[r²SCAN+rVV10] LiZn3GaS5 [P1]: formation energy = -1.05 eV per atom
[r2SCAN] Ag2CuSiS4 [I-4]: states at the Fermi level per eV per atom of its element (Ag 4d) = 0.39, states at the Fermi level per eV per atom of its element (Cu 3d) = 1.14, states at the Fermi level per eV per atom of its element (Si 3p) = 0.042, states at the Fermi level per eV per atom of its element (S 3p) = 0.77
[r²SCAN+rVV10] RbYNb6Cl18 [R3]: electrons per atom (filled shells, Rb 4p) = 6.0, band centre from the valence band top (filled shells, Rb 4p) = -11.21 eV, electrons per atom (filled shells, Y 4d) = 1.6, electrons per atom (filled shells, Nb 4d) = 3.8, band centre from the valence band top (filled shells, Nb 4d) = -3.21 eV, electrons per atom (filled shells, Cl 3p) = 5.4
[r2SCAN] CuAuO2 [C2/m, no. 12]: plasma frequency = 2.97 eV, rms Fermi velocity = 2.95 ×10⁵ m/s, resistivity times mean free path = 20.8 ×10⁻¹⁶ Ω m², lowest plasma frequency = 1.15 eV, highest plasma frequency = 4.58 eV, resistivity times mean free path along best axis = 10.6 ×10⁻¹⁶ Ω m²
[r²SCAN+rVV10] C6H6AsBrO3 [P21/c, no. 14]: energy above hull = 245 meV/atom, cohesive energy = 4.67 eV/atom, density = 2.45 g/cm³
[r2SCAN] amorphous Sn38Zn37In25 oxide (remark: a learned potential made the glass): static dielectric constant = 14.924
[r²SCAN+rVV10] Rb3K2NpS6 [C2/m, no. 12]: formation energy = -1.31 eV per atom
[r2SCAN] MnPd2In [Fm-3m, no. 225]: volume = 16.2 Å³ per atom